DFT results

formula  symmetry  system  functional  result
Mg2CdO3  P-3m1, No. 164  (10-12) slab, top layer Mg2CdO3, then Mg2CdO3, from the bulk band edges  r2SCAN meta-GGA  surface IP 5.2 eV
TmNiGe2  Cmcm  (001) surface, ending in TmNiGe2 over TmNiGe2  r2SCAN meta-GGA  vacuum work function 4.2 eV
YPd5Si  P4/mmm  -  r2SCAN meta-GGA  interband contribution to ε_2 at 3 eV 14; interband contribution to ε_2 at 5 eV 8.3
Rh2CuAl3  P4/mmm  -  HSE06 hybrid DFT  electronic DOS in a window of about ±0.4 eV centered on the Fermi energy 0.186 states/eV per atom